Computed values

| Crystal | Symmetry | Functional | Result |
|---|---|---|---|
| AlZn₂Cu₃ | Cmmm, no. 65 | HSE03 | cell volume V 157.0 Å³; number of formula units Z 2 |
| Ra11VO13 | P4/mmm | r²SCAN+U | cell volume V 537.8 Å³; number of atoms in the cell 25; volume per atom 21.51 Å³ |
| Pb5S2Se2Te | I4mm | PET-MAD-S 1.6 (machine-learned potential) | cell volume V (20 atoms) 595.5 Å³ |
| Ba2FeNbO6 | Amm2 | SevenNet-0 (machine-learned potential) | cell volume V (20 atoms) 281.1 Å³; volume per atom 14.05 Å³ |